MACE-MPA-0 (machine-learned potential) run on CaSe₃Sr₂ [P3̄m1] finished: unit cell volume (Z = 1) = 178.1 Å³